La₃CrAl₃Ge₂ (No. 189)
functional: r2SCAN
n(La 5d) per atom summed over filled states: 2.2
mean energy of the filled lanthanum 5d states measured from the Fermi level: -2.31 eV
n(La 4f) per atom summed over filled states: 0.2
mean energy of the filled lanthanum 4f states measured from the Fermi level: -1.64 eV
n(Cr 3d) per atom summed over filled states: 5.0
mean energy of the filled chromium 3d states measured from the Fermi level: -2.11 eV

SrMg₃Ag (No. 11)
functional: r2SCAN
n(Ag 4d) per atom summed over filled states: 9.9
mean energy of the filled silver 4d states measured from the Fermi level: -5.24 eV

CeCoPH (No. 129)
functional: r2SCAN
n(Ce 5d) per atom summed over filled states: 2.3
mean energy of the filled cerium 5d states measured from the Fermi level: -3.19 eV
n(Ce 4f) per atom summed over filled states: 1.1
mean energy of the filled cerium 4f states measured from the Fermi level: -0.48 eV
n(Co 3d) per atom summed over filled states: 7.9
mean energy of the filled cobalt 3d states measured from the Fermi level: -2.18 eV

Bi2O3(SeO4) (P1)
functional: r2SCAN
n(O 2p) per atom summed over filled states: 4.8
band center ε_2p − E_VBM of occupied O states: -2.63 eV

4BS (4BS)
functional: r2SCAN
n(O 2p) per atom summed over filled states: 4.9
band center ε_2p − E_VBM of occupied O states: -2.79 eV

DyMnGa (No. 189)
functional: r2SCAN
n(Dy 5d) per atom summed over filled states: 2.2
mean energy of the filled dysprosium 5d states measured from the Fermi level: -1.97 eV
n(Mn 3d) per atom summed over filled states: 5.4
mean energy of the filled manganese 3d states measured from the Fermi level: -3.37 eV
n(Ga 4s) per atom summed over filled states: 1.2
mean energy of the filled gallium 4s states measured from the Fermi level: -6.48 eV

Cu₅Au₆Si (No. 71)
functional: r2SCAN
n(Cu 3d) per atom summed over filled states: 9.8
mean energy of the filled copper 3d states measured from the Fermi level: -2.56 eV
n(Au 5d) per atom summed over filled states: 9.7
mean energy of the filled gold 5d states measured from the Fermi level: -5.05 eV
n(Si 3p) per atom summed over filled states: 3.2
mean energy of the filled silicon 3p states measured from the Fermi level: -4.88 eV

Ce₄ReBr₅ (No. 12)
functional: r2SCAN+U
n(Ce 5d) per atom summed over filled states: 1.9
mean energy of the filled cerium 5d states measured from the Fermi level: -2.87 eV
n(Ce 4f) per atom summed over filled states: 1.2
mean energy of the filled cerium 4f states measured from the Fermi level: -1.09 eV
n(Re 5d) per atom summed over filled states: 6.1
mean energy of the filled rhenium 5d states measured from the Fermi level: -1.74 eV

LaRuAl₄Ge₂ (No. 123)
functional: r2SCAN
n(Al 3p) per atom summed over filled states: 1.9
mean energy of the filled aluminum 3p states measured from the Fermi level: -4.03 eV
n(Ge 4s) per atom summed over filled states: 1.3
mean energy of the filled germanium 4s states measured from the Fermi level: -9.15 eV
n(Ge 4p) per atom summed over filled states: 2.9
mean energy of the filled germanium 4p states measured from the Fermi level: -3.66 eV

TlS₂IO₈ (No. 12)
functional: r2SCAN
n(I 5p) per atom summed over filled states: 3.3
band center ε_5p − E_VBM of occupied I states: -3.12 eV
n(O 2p) per atom summed over filled states: 4.8
band center ε_2p − E_VBM of occupied O states: -3.08 eV

CuZn2AlTe4 (I-42m)
functional: r2SCAN+rVV10
n(Cu 3d) per atom summed over filled states: 9.9
band center ε_3d − E_VBM of occupied Cu states: -1.89 eV
n(Zn 3d) per atom summed over filled states: 10
band center ε_3d − E_VBM of occupied Zn states: -7.27 eV
n(Al 3p) per atom summed over filled states: 1.8
n(Te 5s) per atom summed over filled states: 1.8

Li3NpTi2Se6 (C2/m)
functional: r2SCAN
n(Np 6d) per atom summed over filled states: 2.2
n(Np 5f) per atom summed over filled states: 4.2
mean energy of the filled neptunium 5f states measured from the Fermi level: -0.77 eV
n(Ti 3d) per atom summed over filled states: 2.6
mean energy of the filled titanium 3d states measured from the Fermi level: -2.24 eV
n(Se 4p) per atom summed over filled states: 4.8

BaCaGaGe (Amm2)
functional: r2SCAN
n(Ge 4s) per atom summed over filled states: 1.5
mean energy of the filled germanium 4s states measured from the Fermi level: -7.87 eV
n(Ge 4p) per atom summed over filled states: 3.6
mean energy of the filled germanium 4p states measured from the Fermi level: -1.76 eV

La3Ni4Zn7 (C2/m)
functional: r2SCAN
n(Zn 3d) per atom summed over filled states: 10
mean energy of the filled zinc 3d states measured from the Fermi level: -7.38 eV

La₆RhAg₂C (No. 14)
functional: r2SCAN
n(Ag 4d) per atom summed over filled states: 9.7
mean energy of the filled silver 4d states measured from the Fermi level: -5.12 eV
n(C 2p) per atom summed over filled states: 3.1
mean energy of the filled carbon 2p states measured from the Fermi level: -1.85 eV

Sr₂BiAmO₆ (No. 14)
functional: r2SCAN
n(Am 5f) per atom summed over filled states: 5.9
band center ε_5f − E_VBM of occupied Am states: -1.33 eV
n(O 2p) per atom summed over filled states: 4.9
band center ε_2p − E_VBM of occupied O states: -2.67 eV